Simulation summary

CuZnP2O7 [C2]
functional: r2SCAN meta-GGA
enthalpy of formation: -1.99 eV per atom

C14H13NO3S [P-1]
functional: r2SCAN+rVV10
enthalpy of formation: -0.19 eV per atom

Sr3Pd16O32 [P-1]
functional: r2SCAN meta-GGA
enthalpy of formation: -0.82 eV per atom

Ca2CoRh2 intermetallic [Immm]
functional: r2SCAN meta-GGA
enthalpy of formation: -0.28 eV per atom

InGaBr3 [P21/c]
functional: r2SCAN+rVV10
enthalpy of formation: -0.83 eV per atom

potassium sodium phosphide (KNa2P) [Fm-3m]
functional: PBEsol+D3
enthalpy of formation: -0.33 eV per atom

TiTaMoCo intermetallic [P4mm]
functional: r2SCAN meta-GGA
enthalpy of formation: -0.19 eV per atom

magnesium niobium oxide (Mg2Nb2O7) [C2/m]
functional: rMS-RPBEl
remark: doubtful: it includes the strain energy of another functional's geometry
enthalpy of formation: -2.61 eV per atom

Ba2In3Sn intermetallic [Cm]
functional: r2SCAN meta-GGA
enthalpy of formation: -0.64 eV per atom

neodymium nickel oxide (Nd2NiO4) [I4/mmm]
functional: r2SCAN meta-GGA
enthalpy of formation: -2.84 eV per atom

Ti8W7 intermetallic [P42/mnm]
functional: r2SCAN meta-GGA
enthalpy of formation: 0.07 eV per atom

titanium cobalt tin antimonide (Ti8Co4SnSb3) [Cm]
functional: r2SCAN meta-GGA
enthalpy of formation: -0.35 eV per atom

VCl3·6H2O [R-3c]
functional: r2SCAN+rVV10
enthalpy of formation: -1.22 eV per atom

Ti5Nb2Pd intermetallic [I4/mmm]
functional: r2SCAN meta-GGA
enthalpy of formation: -0.10 eV per atom

cesium cerium plutonium selenide (Cs3Ce2PuSe6) [C2/m]
functional: r2SCAN+rVV10
enthalpy of formation: -1.96 eV per atom

TiRhCoZn intermetallic [F-43m]
functional: SevenNet-0 (machine-learned potential)
enthalpy of formation: -0.55 eV per atom